DFT results

With PBE+D3(BJ), we obtain for AlBNP (space group P-6m2) a cell volume of 56.32 Å³ and a number of atoms in the cell of 4.
With HSE06 hybrid DFT, we obtain for orthorhombic Ba4B11O20F (space group Cmc2_1, no. 36) a cell volume (Z = 4) of 1764 Å³ and a volume per atom of 12.25 Å³.